DFT results

| crystal | space group | functional | Δω = ω(compressed) − ω0 of the highest Raman-active mode at 1% linear compression [cm⁻¹] |
|---|---|---|---|
| AgCd2InSe4 | Cm | r2SCAN+rVV10 | 7.31 |